DFT results

We ran r2SCAN+rVV10 on BaTiO3 (100) (P4mm)/ZrSe2 (0001) (P-3m1) and found that its shortest film–substrate distance is 3.34 Å. When Zr2InN (0001) (P6_3/mmc)/Cu2HgGeS4 (001) (I-42m) is calculated with r2SCAN+rVV10, the shortest film–substrate distance is 2.48 Å and the interfacial dipole shift is -0.420 eV.